First-principles data

* α-dicalcium pyrophosphate: DFT-r2SCAN (remark: elastically unstable) density 2.95 g/cm³ [experimental value: density 2.947 g/cm³ (α, 295.65 K)]
* CuInGeS4 (I-4): DFT-r2SCAN bulk modulus divided by modulus of rigidity 1.94, longitudinal sound velocity v_L 4.29 km/s, sound velocity v_T (shear mode) 2.37 km/s, average elastic wave velocity v_m 2.64 km/s, T_Debye 279 K, minimum phonon thermal conductivity 0.63 W m⁻¹ K⁻¹